First-principles data

We ran r2SCAN on morinite (NaCa2Al2(PO4)2(OH)F4·2H2O) and found that its elastic constant (C44) is 51.7 GPa, its elastic constant (C55) is 44.6 GPa, its elastic constant (C66) is 41.8 GPa, its elastic constant (C15) is -0.8 GPa, its elastic constant (C25) is 3.6 GPa and its elastic constant (C35) is -3.9 GPa. We ran r2SCAN+rVV10 shifted to the HSE06 gap on Sr4As2O (P21/m) and found that its refractive index at 589 nm (along b) is 3.04, its refractive index at 589 nm (at 5° from c) is 3.06 and its refractive index at 589 nm (nearly perpendicular to the bc plane) is 3.38.